Calculated properties

According to r2SCAN, lanthanum lutetium yttrium antimonide (La2LuYSb2) (P-4m2) has a unit cell volume of 185.5 Å³, a number of formula units Z of 1 and a volume per atom of 30.91 Å³.
According to HSE12s, hafnium vanadium nitride (HfV2N3) (P-6m2) has a unit cell volume (12 atoms) of 111.6 Å³.
At the r2SCAN+rVV10 level, thallium titanium oxide (Tl6Ti2O7) (C2/m) shows a unit cell volume (Z = 2) of 599.1 Å³.
At the r2SCAN+rVV10 level, ordered Cd0.25Zn0.75S (Pmn21) shows a unit cell volume (16 atoms) of 330.2 Å³.